| Formula | Space group | Functional | Cell volume V (hexagonal axes, 30 atoms) [Å³] |
|---|---|---|---|
| Mg₂ZrTiO₆ (magnesium zirconium titanium oxide) | R3 | r2SCANh | 324.0 |